Simulation summary

Task: estimate the HSE06 hybrid DFT result for Cr3F8 (P-1).
Answer: conventional cell volume 160.9 Å³ and number of atoms in the cell 11

Q: What does PET-OMat-S (machine-learned potential) give for FePt2Ni2 (Imm2)?
A: The conventional cell volume is 131.6 Å³ and the number of atoms in the cell is 10.

Q: What does r2SCAN+rVV10 give for RaPbSn (P-3m1)?
A: The conventional cell volume is 230.9 Å³ and the number of formula units Z is 2.

Task: estimate the r2SCAN+rVV10 result for Pd5InSe2 (I4/mmm).
Answer: conventional cell volume 289.8 Å³, number of formula units Z 2 and volume per atom 18.11 Å³

Task: estimate the r2SCAN meta-GGA result for YNaSe<sub>2</sub> (C2/m).
Answer: conventional cell volume 402.6 Å³ and number of formula units Z 4

Task: estimate the TPSS result for InScN<sub>2</sub> (Pmmn).
Answer: conventional cell volume 97.48 Å³ and number of formula units Z 2

Q: What does DFT (PBEsol) give for Ag<sub>5</sub>Mg<sub>4</sub>Sr (P4/mmm)?
A: The conventional cell volume is 196.3 Å³, the number of formula units Z is 1 and the volume per atom is 19.63 Å³.

Task: estimate the PET-OMat-S (machine-learned potential) result for TlIrNbLi (F-43m).
Answer: conventional cell volume (16 atoms) 264.6 Å³ and volume per atom 16.53 Å³